Calculated properties

Task: estimate the DFT-r2SCAN result for Co5Ge2 in P63cm.
Answer: electrons per atom (filled shells, Co 3d) 7.9, band centre from the Fermi level (filled shells, Co 3d) -2.23 eV, electrons per atom (filled shells, Ge 4s) 1.4, band centre from the Fermi level (filled shells, Ge 4s) -9.93 eV, electrons per atom (filled shells, Ge 4p) 3.2 and band centre from the Fermi level (filled shells, Ge 4p) -4.52 eV

Q: What does DFT-r2SCAN give for Li<sub>2</sub>BiS<sub>3</sub> in P-1?
A: The electrons per atom (filled shells, Bi 6s) is 1.9, the band centre from the valence band top (filled shells, Bi 6s) is -10.18 eV, the electrons per atom (filled shells, Bi 6p) is 2.2, the electrons per atom (filled shells, S 3p) is 4.8 and the band centre from the valence band top (filled shells, S 3p) is -2.29 eV.